Calculated properties

crystal  symmetry  theory  result
B2 VRu  Pm-3m, No. 221  DFT (r2SCAN)  volume of the unit cell 26.63 Å³; number of formula units Z 1
WTeSe  C2/m  rev-vdW-DF2  volume of the unit cell (Z = 4) 285.4 Å³